[HISS] Mg5Ga (R32): DOS near EF (about ±0.2 eV) = 0.320 states/eV per atom
[DFT-LDA] Zr2S3 (C2/m): DOS near EF (about ±0.2 eV) = 0.480 states/eV per atom
[BEEF-vdW] Ti3Ni2Ga (P4/mmm), lattice fixed to that of Sc3Ni2Ga: DOS near EF (about ±0.2 eV) = 1.242 states/eV per atom, spin polarization near the Fermi level = 12.44 %, maximum site-projected spin moment = 0.612 Bohr magnetons
[r2SCAN-L] CaNiN (P4_2/mmc): DOS near EF (about ±0.2 eV) = 0.493 states/eV per atom
[DFT-LDA] Fe2CuAlC (P4/mmm): DOS near EF (about ±0.2 eV) = 0.857 states/eV per atom, spin polarization near the Fermi level = -54.02 %, polycrystalline shear modulus in the Voigt-Reuss-Hill approximation = 102.7 GPa, Young's modulus E in the Hill approximation = 269.9 GPa, c11 = 529.3 GPa, c12 = 140.3 GPa
[DFT-LDA] V5Se4 (I4/m): DOS near EF (about ±0.2 eV) = 0.689 states/eV per atom
[DFT-LDA] CdLaPd2 (R-3m): DOS near EF (about ±0.2 eV) = 0.519 states/eV per atom, Fermi velocity averaged over the Fermi surface = 5.047 10⁵ m/s
[hybrid DFT (HSE06)] Sr4Zn (I4/mmm): DOS near EF (about ±0.2 eV) = 1.000 states/eV per atom, polycrystalline shear modulus in the Voigt-Reuss-Hill approximation = 9.98 GPa, Young's modulus E in the Hill approximation = 24.40 GPa, c11 = 34.72 GPa, c12 = 0.28 GPa, c13 = 8.77 GPa
[DFT-LDA] L10 NiFe: DOS near EF (about ±0.2 eV) = 0.732 states/eV per atom, Fermi velocity averaged over the Fermi surface = 4.038 10⁵ m/s, spin polarization near the Fermi level = -29.43 %, maximum site-projected spin moment = 2.478 Bohr magnetons [observed: Fe0.5Ni0.5 (alloy, Fm-3m): ordered moment 2.6 μB (for Fe, neutron diffraction and magnetometry)]
[optB88-vdW] Mo2SnC (R3m): DOS near EF (about ±0.2 eV) = 0.713 states/eV per atom, Fermi velocity averaged over the Fermi surface = 3.889 10⁵ m/s
[hybrid DFT (HSE06)] V5Al (Cmmm), (100) face, slab thickness = 6.4 Å: DOS near EF (about ±0.2 eV) = 0.797 states/eV per atom
[revTPSS] CuGeBiSe (R3m): DOS near EF (about ±0.2 eV) = 0.131 states/eV per atom
[DFT (r2SCAN)] Ca2HfVN4 (P2/m), lattice fixed to that of Ca2HfTaN4 (remark: doubtful: the cells may be in different spin or electronic states, so their differences needn't come from the stated change): DOS near EF (about ±0.2 eV) = 0.149 states/eV per atom
[hybrid DFT (HSE06)] NbZrTa2N4 (Pmm2): DOS near EF (about ±0.2 eV) = 0.275 states/eV per atom
[DFT (PBEsol)] BaMgZn2 (R3m), -2% uniaxial deformation along [0001]: DOS near EF (about ±0.2 eV) = 0.746 states/eV per atom, Fermi velocity averaged over the Fermi surface = 3.802 10⁵ m/s, axial stress under uniaxial loading (tensile positive) = -0.821 GPa
[DFT (r2SCAN)] ScPt5Ga2 (I4/mmm): DOS near EF (about ±0.2 eV) = 0.203 states/eV per atom
[DFT (r2SCAN)] MnNiAl2 (P4/mmm): DOS near EF (about ±0.2 eV) = 0.461 states/eV per atom, Fermi velocity averaged over the Fermi surface = 4.578 10⁵ m/s, spin polarization near the Fermi level = 7.86 %, maximum site-projected spin moment = 3.053 Bohr magnetons
[DFT (r2SCAN)] Si5C (I-4m2): DOS near EF (about ±0.2 eV) = 0.032 states/eV per atom
[DFT (PBEsol)] LaPd2Al2 (P4/nmm): DOS near EF (about ±0.2 eV) = 0.714 states/eV per atom
[DFT (PBEsol)] Sn4CdS4Te (I4/m), lattice fixed to that of Pb4CdS4Te: DOS near EF (about ±0.2 eV) = 0.043 states/eV per atom
[hybrid DFT (HSE06)] Nb2PdSi2 (P4/mbm): DOS near EF (about ±0.2 eV) = 0.424 states/eV per atom
[AM05] Sc3ZnGa3Ge2 (P-62m): DOS near EF (about ±0.2 eV) = 0.449 states/eV per atom
[DFT (PBEsol)] V2Pd5 (C2/c), (001) face, slab thickness = 7.0 Å: DOS near EF (about ±0.2 eV) = 1.054 states/eV per atom, spin polarization near the Fermi level = 15.50 %, maximum site-projected spin moment = 0.968 Bohr magnetons
[DFT (r2SCAN)] Co2Ag3Al2 (C2/m), biaxial ε∥ = -2.4%, (001) plane: DOS near EF (about ±0.2 eV) = 0.549 states/eV per atom, strain energy Es = 6.234 meV/atom, avg. in-plane stress (+ = tension) = -3.039 GPa